Simulation summary

orthorhombic silicon(IV) selenide (Ibam) | r2SCAN0 | cell volume 367.3 Å³ | number of formula units Z 4
Ba8Rh3Au2 (C2/m) | r2SCAN meta-GGA | cell volume (Z = 2) 1056 Å³
ScCuSe2 (R-3m) | SevenNet-0 (machine-learned potential) | cell volume (hexagonal axes) 307.8 Å³ | number of atoms in the cell 12
Mg2ZnCdO4 (I-4) | MACE-MPA-0 (machine-learned potential) | cell volume 212.8 Å³ | number of formula units Z 2
iron(II) pyrophosphate (C2/m) | GGA-PBEsol | cell volume 240.1 Å³ | number of formula units Z 2
BaMg2Pt (Cmcm) | r2SCAN meta-GGA | cell volume (Z = 4) 429.4 Å³ | volume per atom 26.84 Å³
delafossite PrCuO2 | r2SCAN+rVV10 | cell volume (hexagonal axes, Z = 3) 210.2 Å³ | volume per atom 17.52 Å³
Pt2IrSi3 (P4/mmm) | r2SCAN-L | cell volume 85.64 Å³ | number of formula units Z 1